Computed values

| formula | symmetry | functional | remark | result |
|---|---|---|---|---|
| ordered Cs0.25K0.75Au | Im-3m | AM05 | - | volume of the conventional unit cell (16 atoms) 506.1 Å³ |
| Pb2ZrSnO6 | Pmm2 | DFT-PBEsol | - | cell volume (Z = 1) 141.0 Å³; volume per atom 14.10 Å³ |
| Mo4Nb2N3 | C2/m | MACE-MPA-0 (machine-learned potential) | - | unit-cell volume (Z = 2) 229.0 Å³ |
| K10Au2AsP3 | P3m1 | revPBE | - | volume of the conventional unit cell 567.7 Å³; number of formula units Z 1 |
| Ti2TaSn | Fm-3m | MS-B86bl | - | unit-cell volume 283.0 Å³; number of formula units Z 4 |
| Cu2HgGeTe4 | Ama2 | DFT-PBEsol | - | cell volume (32 atoms) 903.7 Å³; volume per atom 28.24 Å³ |
| ZrF2 | R3m | vdW-DF3-opt2 | - | unit cell volume (hexagonal axes, 9 atoms) 123.8 Å³ |
| NaLiBi2O6 | R3 | DFT-PBE | - | cell volume V (hexagonal axes) 438.1 Å³; number of formula units Z 3; volume per atom 14.60 Å³ |
| SnPb2SSe2 | P-3m1 | LAK | - | volume of the unit cell 179.1 Å³; number of formula units Z 1; volume per atom 29.84 Å³ |
| Al2Ge2O7 | P21/c | DFT-r2SCAN | - | unit cell volume 249.9 Å³; number of formula units Z 2 |
| Li2Pt3B | P4_332 | r2SCAN0 | - | cell volume (Z = 4) 308.2 Å³ |
| NbCo6Ag5 | Cmmm | HISS | doubtful | unit cell volume 372.3 Å³; number of formula units Z 2 |
| PbSb4Te7 | P-3m1 | r2SCAN+rVV10 | - | unit cell volume 395.4 Å³; number of formula units Z 1; volume per atom 32.95 Å³ |
| Cu5AuAg2In6Sn2 | Fmm2 | DFT-PBEsol | - | volume of the unit cell 1192 Å³; number of atoms in the cell 64 |
| Cs2Na2MgZnO4 | C2 | r2SCAN+D3(BJ)-ATM | - | unit cell volume 327.8 Å³; number of formula units Z 2 |
| La3FeNiAu2 | Cm | DFT-HSE06 | not the ground state; doubtful | cell volume V (14 atoms) 351.6 Å³ |